Calculated properties

Formula, Space group, Case, Functional, Result, expt.
Ti₄MoAu₃, P4/mmm, -, DFT-r2SCAN, energy above hull 53 meV/atom; cohesive energy 4.70 eV/atom; states at Fermi level 0.87 per eV per atom; unenhanced Sommerfeld coefficient 16.40 mJ/(mol K²); density 10.85 g/cm³; formation energy with spin-orbit coupling -0.398 eV/atom, -
YMg4Pd5, P4/mmm, -, DFT-r2SCAN, energy above hull 31 meV/atom; cohesive energy 3.87 eV/atom; states at Fermi level 0.41 per eV per atom; unenhanced Sommerfeld coefficient 9.7 mJ/(mol K²); density 7.07 g/cm³, -
HfAu₃Al, Pm3̄m, -, DFT-r2SCAN, energy above hull 61 meV/atom; cohesive energy 4.51 eV/atom; states at Fermi level 0.45 per eV per atom; unenhanced Sommerfeld coefficient 5.30 mJ/(mol K²); density 14.78 g/cm³; formation energy with spin-orbit coupling -0.490 eV/atom, -
SrTiNiP₂, I4̄m2, -, DFT-r2SCAN, energy above hull 46 meV/atom; cohesive energy 4.71 eV/atom; states at Fermi level 0.10 per eV per atom; unenhanced Sommerfeld coefficient 1.15 mJ/(mol K²); density 4.53 g/cm³, -
BiMnWO₆, Cc, -, r2SCAN+U, isochoric heat capacity (50 K) 36.9 J/(mol K); isochoric heat capacity (100 K) 79.2 J/(mol K); isochoric heat capacity (200 K) 140.4 J/(mol K); isochoric heat capacity (298 K) 173.7 J/(mol K); isochoric heat capacity (600 K) 208.8 J/(mol K); isochoric heat capacity (1000 K) 218.7 J/(mol K), -
BaCoRhP₂, I4̄m2, -, PBEsol+DMFT, electronic heat capacity coefficient γ 15.860 mJ/(mol K²), -
CoIr₃Ge₂, P6̄m2, -, PBEsol+DMFT, electronic heat capacity coefficient γ 11.814 mJ/(mol K²), -
YZnAl₃, I4mm, -, DFT-r2SCAN, energy above hull 33 meV/atom; cohesive energy 3.66 eV/atom; states at Fermi level 0.32 per eV per atom; unenhanced Sommerfeld coefficient 3.75 mJ/(mol K²); density 4.16 g/cm³, -
In₅P₃As₂, I4̄m2, -, DFT-PBEsol, lowest optical phonon at the zone centre (negative if imaginary) 43.62 cm⁻¹; mean linear thermal expansion coefficient at 300 K 4.028 10⁻⁶/K; mean Grüneisen parameter at 300 K 0.517; heat capacity at constant pressure at 300 K 231.5 J/(mol K); entropy at 298.15 K 357.8 J/(mol K), -
Ni5Ga3 with In on 1 of 9 Ga sites, -, -, DFT-r2SCAN, volume change on forming from the elements -16.3 %; heat of formation -0.318 eV/atom; energy above competing phases 0.023 eV/atom, -
NbAu₆Zn, P4/mmm, -, PBEsol+DMFT, electronic heat capacity coefficient γ 17.928 mJ/(mol K²), -
Al2Te3, Imm2, -, DFT-r2SCAN, lowest optical phonon at the zone centre (negative if imaginary) 40.66 cm⁻¹; mean linear thermal expansion coefficient at 300 K 8.996 10⁻⁶/K; mean Grüneisen parameter at 300 K 0.581; heat capacity at constant pressure at 300 K 116.15 J/(mol K); entropy at 298.15 K 187.95 J/(mol K), Al2Te3 (phase not stated): heat capacity 121.2 J/(mol K) (298 K)
Cu₄Au₂Zn, I4/mmm, -, DFT-r2SCAN, energy above hull 78 meV/atom; cohesive energy 3.43 eV/atom; states at Fermi level 0.27 per eV per atom; unenhanced Sommerfeld coefficient 4.48 mJ/(mol K²); density 11.6 g/cm³; formation energy with spin-orbit coupling -0.026 eV/atom, -
RbEuO2, R-3m, -, DFT-r2SCAN, vibrational entropy (50 K) 13.6 J/(mol K); vibrational entropy (100 K) 40.4 J/(mol K); vibrational entropy (200 K) 87.2 J/(mol K); vibrational entropy (298 K) 121.2 J/(mol K); vibrational entropy (600 K) 187.2 J/(mol K); vibrational entropy (1000 K) 237.2 J/(mol K), -
TaNiPd₂, Pmmn, -, DFT-r2SCAN, energy above hull 44 meV/atom; cohesive energy 5.59 eV/atom; states at Fermi level 0.52 per eV per atom; unenhanced Sommerfeld coefficient 4.84 mJ/(mol K²); density 13.21 g/cm³; formation energy with spin-orbit coupling -0.393 eV/atom, -
SrSiN2, I-42d, -, DFT-PBEsol, lowest optical phonon at the zone centre (negative if imaginary) 141.0 cm⁻¹; mean electronic relative permittivity 5.204; mean linear thermal expansion coefficient at 300 K 8.010 10⁻⁶/K; mean Grüneisen parameter at 300 K 1.424; heat capacity at constant pressure at 300 K 70.28 J/(mol K); entropy at 298.15 K 73.24 J/(mol K), -
Ca2MgO3, Pmn21, -, "PET-MAD, harmonic, on a structure that the potential relaxed and DFT didn't", ratio of the lowest phonon gap's upper edge to its lower (1 if there is no gap) by a learned potential 1; zero-point energy by a learned potential 60.1 meV per atom; vibrational entropy at 298 K by a learned potential 112.8 J/(mol K), -
Zr3PdCu2, P4/mmm, -, DFT-r2SCAN, energy above hull 67 meV/atom; cohesive energy 5.10 eV/atom; states at Fermi level 0.74 per eV per atom; unenhanced Sommerfeld coefficient 10.50 mJ/(mol K²); density 7.91 g/cm³, -
NdCo₉Si₄, I4/mcm, -, DFT-r2SCAN, energy above hull 0.0 meV/atom; states at Fermi level 0.38 per eV per atom; unenhanced Sommerfeld coefficient 12.3 mJ/(mol K²); density 7.63 g/cm³; net moment without 4f moments 10.12 μB per formula unit, -
Ag₂SnSe₂, R3̄m, -, DFT-r2SCAN, energy above hull 89 meV/atom; cohesive energy 2.99 eV/atom; states at Fermi level 0.09 per eV per atom; unenhanced Sommerfeld coefficient 1.10 mJ/(mol K²); density 7.15 g/cm³; formation energy with spin-orbit coupling -0.177 eV/atom, -
ScRhPdSn, F4̄3m, -, DFT-r2SCAN, energy above hull 44 meV/atom; cohesive energy 5.08 eV/atom; states at Fermi level 0.58 per eV per atom; unenhanced Sommerfeld coefficient 5.44 mJ/(mol K²); density 9.13 g/cm³; formation energy with spin-orbit coupling -0.866 eV/atom, -
Ba₃Sr₂Ca₃, Pmmn, -, DFT-r2SCAN, energy above hull 0.0 meV/atom; cohesive energy 2.02 eV/atom; states at Fermi level 0.37 per eV per atom; unenhanced Sommerfeld coefficient 6.96 mJ/(mol K²); density 2.70 g/cm³, -
V5RhPt4, P4/mmm, -, PBEsol+DMFT, electronic heat capacity coefficient γ 25.78 mJ/(mol K²), -
ThPtAl₆, P4/mmm, element: Al, "PBEsol, harmonic", ratio of the lowest phonon gap's upper edge to its lower (1 if there is no gap) by PBEsol 1.24; zero-point energy by PBEsol 41.5 meV per atom; vibrational entropy at 298 K by PBEsol 231.2 J/(mol K); mean frequency of Al's vibrations by PBEsol 268 cm⁻¹; mean force constant of Al by PBEsol 126 N/m; root-mean-square displacement of Al along one axis at 0 K by PBEsol 0.0526 Å, -